compound; space group; theory; ⟨q_Bader⟩(Ca) [e]; ⟨q_Bader⟩(Y) [e]; ⟨q_Bader⟩(Au) [e]; ⟨q_Bader⟩(Sn) [e]
Au1 Ca1 Sn1 Y1; F4̄3m, #216; r²SCAN; 1.37; 1.65; -1.46; -1.56